VBO$_4$ in I$\bar{4}$, temperature: 300 by Boltzmann equation in PET-MAD, on a structure that the potential relaxed and DFT didn't → mean lattice thermal conductivity at 300 K by the Boltzmann equation in a learned potential 8.12 W/(m K), lattice thermal conductivity in its best direction at 300 K by the Boltzmann equation in a learned potential 9.03 W/(m K), lattice thermal conductivity in its worst direction at 300 K by the Boltzmann equation in a learned potential 6.29 W/(m K), ratio of the best direction's lattice thermal conductivity to the worst's at 300 K by the Boltzmann equation in a learned potential 1.44, mean lattice thermal conductivity with one isotope of each element at 300 K by the Boltzmann equation in a learned potential 8.14 W/(m K), mean width of the phonons, as a share of their frequency, at 300 K by the Boltzmann equation in a learned potential 3.16 %
monoclinic Cu$_2$SiS$_3$ by hybrid DFT (HSE06) → mean electron effective mass 0.28 m_e
MgCuGa$_2$ in P4$_2$/mnm by DFT (r2SCAN) → net magnetic moment 0.00 μB/atom
HfPd8Sn2 in C2/m by DFT (r2SCAN) → volume 16.4 Å³/atom
Co$_8$Al in I4/mmm by DFT (r2SCAN) → resistivity times mean free path along worst axis 13.7 ×10⁻¹⁶ Ω m², spin polarisation of current 64 %
elpasolite Cs$_2$KScCl$_6$ in Fm$\bar{3}$m, electrons in the conduction band by r2SCAN with spin–orbit coupling → highest power factor over relaxation time (300 K) 17 ×10¹⁰ W/(m K² s), highest power factor over relaxation time (600 K) 17 ×10¹⁰ W/(m K² s), highest power factor over relaxation time (900 K) 14 ×10¹⁰ W/(m K² s)
antifluorite Mg2Ge in Fm-3m, B on Ge's site by hybrid DFT (HSE06) → transition level above valence band (0/-1) 0.02 eV, transition level below conduction band (0/-1) 0.49 eV
orthorhombic LaGaO$_3$ by an independent-particle absorption spectrum (r2SCAN, shifted to HSE06's gap) → theoretical height of the onset of absorption above the band gap 0.16 eV, birefringence at 589 nm 0.027, refractive index at 589 nm 2.09
ScAlN$_2$ in Pmc2$_1$, electrons in the conduction band by HSE06 with spin–orbit coupling → Seebeck coefficient at 300 K (doping 1e+18 per cm³) -530 μV/K, Seebeck coefficient at 300 K (doping 1e+19 per cm³) -342 μV/K, Seebeck coefficient at 300 K (doping 1e+20 per cm³) -181 μV/K, Seebeck coefficient at 300 K (doping 1e+21 per cm³) -61 μV/K
Co$_2$PdSi$_2$ in P4/mbm by PBEsol+DMFT → largest lasting moment of a d shell in the paramagnet 0.102 μB, largest instantaneous moment of a d shell 1.327 μB, mass enhancement of the quasiparticles 1.283
NbZnGa in P4/nmm by DFT-PBEsol → density of states within about 0.2 eV of the Fermi level 0.230 states/eV per atom, shear modulus (Hill average) 75.55 GPa, Young's modulus (Hill average) 194.1 GPa, elastic constant C11 228.3 GPa, elastic constant C12 147.1 GPa, elastic constant C13 79.93 GPa
MgRh$_2$RuO$_6$ in R3 by DFT (r2SCAN) → gap slope with pressure 0.1 meV/GPa, theoretical gap slope with log volume -0.01 eV, theoretical least direct gap slope with log volume -0.48 eV, log moment slope with log volume 0.16, hydrostatic bulk modulus 214 GPa
diamond-cubic Ge, point defect P$_{\mathrm{Ge}}$ by hybrid DFT (HSE06) (remark: further charges may be stable) → transition level above valence band (+1/0) 0.77 eV, transition level below conduction band (+1/0) 0.00 eV; vs lab value: Ge (Fd-3m): defect level below the conduction band 0.012 eV (for P, shallow donor); Ge (diamond, Fd-3m): defect level below the conduction band 0.012 eV (for P, donor)
Sc$_2$Fe$_2$Co$_{15}$ in R$\bar{3}$m by DFT (r2SCAN) → field gradient Vzz (Sc) 1.60 ×10²¹ V/m², field gradient's asymmetry (Sc) 0.00, quadrupole coupling size (Sc) 8.51 MHz, highest NQR line (Sc) 1.82 MHz, field gradient Vzz (Fe) 0.19 ×10²¹ V/m², field gradient's asymmetry (Fe) 0.00
Sr2PtAs2 in Immm, (112) surface by DFT (r2SCAN) → surface energy 0.72 J/m2
wollastonite-type CaGeO$_3$, point defect Ge$_{\mathrm{Ca}}$, 2i site at (0.26, 0.43, 0.71), under the growth conditions most favorable for the defect by r2SCAN with HSE06 band edges (remark: further charges may be stable) → formation energy with Fermi level in mid gap 1.34 eV
LaTa2NbN6 in C2/m by DFT (r2SCAN) → volume 13.2 Å³/atom
Sc5NO5 in C2/m, (100) surface, 4.7 Å film by DFT-PBEsol → work function 2.25 eV
CrSbS$_2$ in Pc by r2SCAN+rVV10 → states at the Fermi level per eV per atom of its element (Cr 3d) 0.065, states at the Fermi level per eV per atom of its element (Sb 5s) 0.050, states at the Fermi level per eV per atom of its element (Sb 5p) 0.43, states at the Fermi level per eV per atom of its element (S 3p) 0.029
K$_4$TlPu$_3$Se$_8$ in R$\bar{3}$m by r2SCAN+rVV10 → nearest neighbours (Pu–Se) 2.90 Å, nearest neighbours (Tl–Se) 3.03 Å, nearest neighbours (K–Se) 3.22 Å
Sr$_2$MgCrN$_4$ in Pmmn by DFT (r2SCAN) → electron Frohlich coupling 1.94, electron polaron binding 106 meV, electron polaron mass 1.7 m_e, hole Frohlich coupling 2.51, hole polaron binding 136 meV, hole polaron mass 2.9 m_e
GeS in Cmcm by r2SCAN+rVV10 shifted to the HSE06 gap → theoretical onset above band gap 0.70 eV, onset of direct absorption at 10 per μm 1.86 eV, direct absorption at 589 nm 29 per μm, efficiency of an ideal solar cell 0.5 μm thick by direct absorption 13.8 %
CaMg14Zr in P4/mmm by DFT (r2SCAN) → reflectance (450 nm) 77 %, reflectance (550 nm) 74 %, reflectance (633 nm) 76 %, reflectance (650 nm) 76 %
La$_3$YTe$_4$F$_4$ in P2/m by DFT (r2SCAN) → theoretical band gap 1.08 eV